First-principles data

- AuLaOS [Cmme]: hybrid DFT (HSE06) calculated minimum vertical gap between the valence and conduction bands 1.73 eV, calculated Eg^SOC 1.46 eV, calculated min. direct gap (incl. SOC) 1.59 eV
- Cd6PbO8 [Fm-3m]: DFT (r2SCAN) magnetic moment per atom 0.0 μ_B/atom
- Mg2SnAs2Se [I-4m2], temperature: 300, mass of: Mg, mass: 65.4: Boltzmann equation in PET-MAD, on a structure that the potential relaxed and DFT didn't, with Mg's mass set to 65.4 mean phonon thermal conductivity at 300 K from ML-potential Boltzmann transport with mass substitution on one element 13.61 W m-1 K-1, phonon thermal conductivity κph in the best heat-conducting direction at 300 K with the mass of one atomic species altered (Boltzmann transport, machine learning interatomic potential) 15.43 W m-1 K-1, phonon thermal conductivity κph in the lowest-κ direction at 300 K, from the Boltzmann equation with an ML potential and a modified mass for one element 9.96 W m-1 K-1, κL,max/κL,min at 300 K with the mass of one element altered (MLIP, BTE) 1.55, isotopically pure κ_lat at 300 K (orientational average, phonon BTE, machine-learned force field, mass substitution on one element) 14.21 W m-1 K-1, average phonon linewidth-to-frequency ratio at 300 K from the Boltzmann transport equation using a machine-learned potential with the mass of one element altered 0.74 %
- amorphous Zr83Hf9Ti8 oxide: r2SCAN with HSE06's shift (remark: a learned potential made the glass) calculated optical band gap (Tauc) 4.554 eV, n at 633 nm 2.187
- Ni(SCN)2 [C2/m]: r2SCAN+rVV10 avg. Bader charge (Ni) 1.08 e, avg. Bader charge (C) 0.62 e, avg. Bader charge (N) -1.39 e, avg. Bader charge (S) 0.23 e
- MgPSeS2 [C2/m]: r2SCAN+rVV10 principal component of the electric field gradient at the selenium site 46.6 ×10²¹ V/m², η of the EFG at Se 0.13, principal component of the electric field gradient at the sulfur site 18.9 ×10²¹ V/m², η of the EFG at S 0.08, absolute value of the nuclear quadrupole coupling constant of sulfur 31.6 MHz, highest ν_NQR(S) 15.8 MHz
- PdIr2CoLa6 [R3]: DFT (r2SCAN) imaginary part of the interband dielectric function at 0.5 eV 54, imaginary part of the interband dielectric function at 0.75 eV 38, imaginary part of the interband dielectric function at 1 eV 36, imaginary part of the interband dielectric function at 1.25 eV 27, imaginary part of the interband dielectric function at 1.5 eV 24, imaginary part of the interband dielectric function at 2 eV 16
- Mg2NaCs2H7 [I4/mmm]: r2SCAN+rVV10 VB1–VB2 splitting 0.09 eV
- Cu4Mg4Y3 [Immm]: DFT (r2SCAN) principal component of the electric field gradient at the magnesium site -1.12 ×10²¹ V/m², η of the EFG at Mg 0.76, absolute value of the nuclear quadrupole coupling constant of magnesium 5.40 MHz, highest ν_NQR(Mg) 1.49 MHz
- GeTiO3 [I4/m]: hybrid DFT (HSE06) calculated band gap 2.8 eV
- ordered Ba0.5Sr0.5AuIn [P-3m1]: DFT (r2SCAN) shear modulus 12.9 GPa, Young's modulus (Y) 35.1 GPa, Poisson's coefficient ν 0.36, density 8.04 g/cm3, bulk modulus −V(∂P/∂V) 34.0 GPa, universal elastic anisotropy (AU) 1.1
- Ga2CaBr6 [R3]: r2SCAN+rVV10 mn* parallel to the (001) plane 0.79 m_e, electron mass parallel to the c-axis 3.8 m_e
- Pd3Sn–germanium(111) interface: DFT (r2SCAN) interface energy per unit area -0.26 J/m^2
- Im-3m tantalum(110)/F-43m gallium nitride (110) interface: r2SCAN+rVV10 minimum atom–atom distance between film and substrate 2.29 Å, interface dipole (ID) 1.07 eV
- SnPb3Ge4 [P3m1]: PET-MAD-S 1.6 (machine-learned potential) lowest optical-branch frequency at the BZ center (negative for an imaginary mode) 18.89 cm-1
- Lu5Si3O [I4/mcm]: DFT (r2SCAN) elastic constant C11 153 GPa, elastic constant C12 13.8 GPa, elastic constant C13 60.3 GPa, elastic constant C33 167 GPa, elastic constant C44 66.3 GPa, elastic constant C66 38.5 GPa
- CuIr3La2P4 [P-4m2]: DFT (r2SCAN) atomic volume 17 Å3/atom
- lead zinc tungstate [Fm-3m]: CHGNet 0.3.0 (machine-learned potential) (remark: without LO-TO splitting) top zone-centre optical mode 811 cm-1
- BaSrCd4In2Ga2 [Amm2]: DFT (r2SCAN) density 6.609 g/cm3, average distance from each atom to its closest neighbor 2.905 Å, lattice parameter along the a axis 6.680 Å, lattice constant b 6.629 Å, c-axis length 11.84 Å, avg. NN distance at the Cd site (8 neighbors) 3.090 Å
- SnPtTe [Pca2_1], H interstitial: hybrid DFT (HSE06) (1+/0) defect level above the top of the valence band 0.17 eV, (1+/0) defect level below the bottom of the conduction band 0.00 eV
- ZrAu2Te3 [C2/m]: r2SCAN+rVV10 formation enthalpy -0.5 eV atom⁻¹
- alpha-tellurium dioxide [P4_12_12]: HSE06+BSE lowest direct exciton binding energy 0.471 eV, optical reflectance for 589 nm light 18.59 %, n(589 nm) 2.516 [experiment: refractive index 2.26 (at 633 nm)]
- ordered MgMnSe0.5Te1.5 [P-4m2]: DFT (r2SCAN) (remark: not the ground state) lowest optical-branch frequency at the BZ center (negative for an imaginary mode) 43.10 cm-1
- RuCo3Sc4 [P4/mmm]: DFT (r2SCAN) (remark: metallic, and in good metals electrons carry most of the heat) B/G ratio 1.61, longitudinal speed of sound 5.67 km/s, shear wave velocity 3.31 km/s, mean sound velocity vm 3.67 km/s, Debye temperature (ΘD) 435 K, minimum lattice contribution to the thermal conductivity 1.1 W m-1 K-1
- Ir3Zr [P6_3/mmc]: DFT (r2SCAN) average imaginary part of the interband relative permittivity (800–2500 nm) 39
- AlRh2TiLa [I-4m2]: DFT (r2SCAN) Fermi-level DOS projected onto La 5d orbitals (per eV per La atom) 0.99, Fermi-level DOS projected onto La 4f orbitals (per eV per La atom) 0.11, Fermi-level DOS projected onto Ti 3d orbitals (per eV per Ti atom) 1.28, Fermi-level DOS projected onto Rh 4d orbitals (per eV per Rh atom) 0.39, Fermi-level DOS projected onto Al 3p orbitals (per eV per Al atom) 0.60
- Pb2AuPt [Pmma]: hybrid DFT (HSE06) (remark: doubtful: it includes the strain energy of another functional's geometry) formation enthalpy -0.2 eV atom⁻¹
- antimony(0001)/lanthanum gallate (100) (orthorhombic perovskite type) interface: r2SCAN+rVV10 (remark: this method failed a lab check: a work of adhesion's change between two substrates) ideal work of separation 0.43 J/m^2, adhesion work (no more than twice the surface energy of the metal) 0.43 J/m^2, Young–Dupré contact angle 65 degrees
- SnAl2Pt9 [P4/mmm]: DFT (r2SCAN) CIELAB lightness 84, colour parameter a* 0.00, b* -1, CIE 1976 a,b chroma 1
- In4SiS4 [Cc]: HSE06+SOC ratio of electrical conductivity to relaxation time at 600 K without doping 0.00010 ×10¹⁸ per Ω m s, ratio of electrical conductivity to relaxation time at 900 K without doping 0.0081 ×10¹⁸ per Ω m s
- C12H16N2NiO8 [P-1]: r2SCAN+rVV10 m* of holes at 2° from the a-axis 4.4 m_e, hole effective mass at 11° from the normal to the ab plane 17 m_e
- YbP2N4 [Cc]: DFT (r2SCAN) atomic volume 12 Å3/atom